With r2SCAN+rVV10, we obtain for Al2Si3C4O (space group Cmc21, orthorhombic) a cell volume of 424.4 Å³, a number of atoms in the cell of 40 and a volume per atom of 10.61 Å³.

Calculations on InGa2Al2P5 (space group R3m, rhombohedral) with PET-MAD-S 1.6 (machine-learned potential) yield a volume of the conventional unit cell (hexagonal axes) of 642.0 Å³, a number of formula units Z of 3 and a volume per atom of 21.40 Å³.

With r2SCAN, we obtain for Sr2CuCoSi2 (space group P-4m2, tetragonal) a volume of the unit cell of 142.9 Å³, a number of formula units Z of 1 and a volume per atom of 23.82 Å³.

With SevenNet-0+D3(BJ) (machine-learned potential), we obtain for InGaP2 (space group P3m1, trigonal) a unit-cell volume of 91.01 Å³ and a number of formula units Z of 1.

With PET-OMat-S (machine-learned potential), we obtain for ordered Ag2Te0.5SeS1.5 (space group C2/m, monoclinic) a volume of the conventional unit cell (20 atoms) of 414.0 Å³.

With r2SCAN, we obtain for Mg2ScPd (space group F-43m) a unit-cell volume (16 atoms) of 300.8 Å³.

Calculations on InAuSe (space group P4/mmm, tetragonal) with PBE yield a conventional cell volume (Z = 1) of 86.76 Å³.

Calculations on MgZr2Ta3C6 (space group C2/m) with r2SCAN yield a cell volume V (24 atoms) of 282.0 Å³.

Calculations on La2WO6 (space group P-62c) with r2SCAN+U yield a cell volume of 798.7 Å³ and a number of atoms in the cell of 54.

Calculations on TlVO3 (space group Cm, monoclinic) with r2SCAN+rVV10 yield a cell volume V of 143.7 Å³, a number of formula units Z of 2 and a volume per atom of 14.37 Å³.

With MACE-MPA-0 (machine-learned potential), we obtain for In2Ga3N2As3 (space group Imm2, orthorhombic) (remark: doubtful: it relaxed to a cell whose proportions differ from the given one's by over 8%) a unit cell volume of 399.5 Å³ and a number of formula units Z of 2.

With HSE06, we obtain for Cd2Ga8P8SeS (space group Pm) a unit-cell volume of 429.2 Å³, a number of formula units Z of 1 and a volume per atom of 21.46 Å³.